First-principles data

Q: What does DFT (PBE) give for KAuO2 (Cmcm)?
A: The cell volume V is 344.5 Å³ and the number of formula units Z is 4.

Q: What does r2SCAN meta-GGA give for SrZn$_2$P (I-4m2)?
A: The unit cell volume (Z = 2) is 174.2 Å³ and the volume per atom is 21.78 Å³.

Task: estimate the DFT-LDA result for Ti4InGeN2 (P-6m2).
Answer: unit cell volume (8 atoms) 103.6 Å³

Q: What does DFT (PBEsol) give for BaPbSnO$_4$ (Cmc2$_1$)?
A: The conventional cell volume is 444.5 Å³, the number of formula units Z is 4 and the volume per atom is 15.88 Å³.

Q: What does r2SCAN+rVV10 give for ThBeSi (P63/mmc)?
A: The volume of the conventional unit cell (Z = 2) is 113.7 Å³ and the volume per atom is 18.95 Å³.

Q: What does r2SCAN+rVV10 give for HfSnS$_2$Se$_2$ (P-3m1)?
A: The unit cell volume is 144.2 Å³, the number of atoms in the cell is 6 and the volume per atom is 24.04 Å³.

Q: What does SevenNet-l3i5 (machine-learned potential) give for TiCo$_6$Al$_6$ (Immm)?
A: The unit-cell volume (26 atoms) is 333.0 Å³.

Task: estimate the HSE06 hybrid DFT result for AgNaCdSiS$_4$ (I-4).
Answer: volume of the conventional unit cell (16 atoms) 373.3 Å³